First-principles data

* AuBrF₆ (space group No. 4): r²SCAN and r²SCAN+rVV10 largest electro-optic tensor element r_ij 2.44 pm/V, largest product of the cubed refractive index and the Pockels coefficient 9.07 pm/V, highest n³r normalized by the relative permittivity in the field direction 1.53 pm/V